TiCo3B2 in P6/mmm
functional: GGA-PBEsol
cell volume: 57.00 Å³
number of formula units Z: 1

HgZn3SSe2Te in Pm
functional: GGA-PBE
volume of the unit cell: 206.0 Å³
number of formula units Z: 1
volume per atom: 25.76 Å³

intermetallic FePd4Pt4 in I4/mmm
functional: r²SCAN
conventional cell volume (Z = 2): 267.7 Å³

Cd4S3Se in P3m1
functional: GGA-PBEsol
unit-cell volume: 205.1 Å³
number of formula units Z: 1

Mg2Ge2SeS2Te3 in Cm
functional: GGA-PBEsol
conventional cell volume: 511.6 Å³
number of atoms in the cell: 20

gallium hafnium vanadium nitride GaHfV2N2 in P63/mmc
functional: r²SCAN
conventional cell volume (Z = 2): 146.0 Å³

ScSbO4 in P2/c
functional: GGA-PBE
volume of the unit cell: 144.4 Å³
number of formula units Z: 2

Cd4HgSSe4 in R3m
functional: r2SCAN+rVV10
cell volume V (hexagonal axes): 834.5 Å³
number of formula units Z: 3
volume per atom: 27.82 Å³

Au2Ga2S3Te in C2
functional: DFT-LDA
cell volume (16 atoms): 354.9 Å³

MnSiAs2O6 in P21/c
functional: r2SCAN+U
unit cell volume (Z = 4): 625.2 Å³

terbium chromium selenide TbCrSe3 in Pnma
functional: r2SCAN+rVV10
cell volume (Z = 4): 414.6 Å³

PbSi3C2Ge2 in Pm
functional: PET-OMat-S (machine-learned potential)
volume of the conventional unit cell: 136.2 Å³
number of formula units Z: 1
volume per atom: 17.02 Å³

intermetallic BaMgPd2Ga2 in P-3m1
functional: r²SCAN
cell volume V (6 atoms): 131.3 Å³

BScN2 in P-3m1
functional: r2SCAN+rVV10
cell volume (8 atoms): 95.67 Å³

Ba4Bi2RhIrO10 in P-1
functional: r²SCAN
unit cell volume (36 atoms): 591.8 Å³

Zn2Eu2O2SeS in P3m1
functional: r²SCAN
cell volume V: 154.8 Å³
number of atoms in the cell: 8
volume per atom: 19.35 Å³

sodium molybdenum chloride NaMoCl6 in R-3
functional: GGA-PBEsol
unit cell volume (hexagonal axes): 595.5 Å³
number of atoms in the cell: 24

Ni3AgBi in P-6m2
functional: DFT-LDA
cell volume V: 76.06 Å³
number of formula units Z: 1
volume per atom: 15.21 Å³

tellurium(IV) oxide in P21/c
functional: r2SCAN+rVV10
unit cell volume: 386.4 Å³
number of atoms in the cell: 24
volume per atom: 16.10 Å³

ordered Ge0.75Si0.25 in P3m1
functional: GFN1-xTB (tight binding)
volume of the conventional unit cell: 189.6 Å³
number of atoms in the cell: 8
volume per atom: 23.70 Å³

rubidium aluminum gallium oxide Rb3AlGa2O6 in C2/m
functional: r²SCAN
cell volume: 306.5 Å³
number of formula units Z: 2

ordered In0.5Ga0.5Ni in P4/mmm
functional: r2SCAN+rVV10
unit cell volume: 53.52 Å³
number of atoms in the cell: 4

intermetallic TiWCo6 in P4/mmm
functional: PET-OMat-S (machine-learned potential)
unit-cell volume: 91.87 Å³
number of formula units Z: 1

MgTiO3 in Pm-3m
functional: WC
cell volume (5 atoms): 55.22 Å³

cadmium indium aluminum oxide CdInAlO4 in Imma
functional: GGA-PBE
unit cell volume (28 atoms): 352.0 Å³
volume per atom: 12.57 Å³

D022 TaAl3 in I4/mmm
functional: r²SCAN
volume of the unit cell (Z = 2): 125.1 Å³

D03 W3Ta
functional: GGA-PBEsol
unit cell volume: 257.2 Å³
number of atoms in the cell: 16

hexagonal-diamond germanium in P63/mmc
functional: N12
unit-cell volume (4 atoms): 91.32 Å³

Ti4CN2 in P1
functional: GGA-PBEsol
cell volume (Z = 2): 150.8 Å³

rubidium platinum carbide Rb2PtC2 in P-3m1
functional: GGA-PBE
cell volume V: 136.0 Å³
number of atoms in the cell: 5

ScNbTe3 in R-3
functional: PET-OMAD-S (machine-learned potential)
volume of the unit cell (hexagonal axes): 787.1 Å³
number of atoms in the cell: 30
volume per atom: 26.24 Å³

aluminum niobium fluoride AlNbF8 in Amm2
functional: SevenNet-0 (machine-learned potential)
volume of the unit cell (Z = 2): 312.3 Å³